DFT results

With r²SCAN+U, we obtain for PuCeK2O4 (#10) a ⟨V_Bader⟩(K) of 19.5 Å³, a ⟨V_Bader⟩(Ce) of 18.5 Å³, a ⟨V_Bader⟩(Pu) of 19.1 Å³ and a ⟨V_Bader⟩(O) of 16.3 Å³.
With r²SCAN, we obtain for GaPtO4 (#109) a saturation magnetization of 0.19 T and a DOS spin polarization at EF of -89 %.
With HSE06, we obtain for Re9CN2 (P-62m) a D(E) averaged from about 0.4 eV below to about 0.4 eV above EF of 0.359 states/eV per atom, a maximum zone-centre vibrational frequency of the computational cell of 678.1 cm⁻¹ and an enthalpy of mixing ΔH_mix from the P-6m2 end members Re3N and Re3C of -4.550 meV per atom.
Calculations on MgCaK2As2 (#115) with GGA-PBEsol yield an effective mass of electrons of 0.17 m0.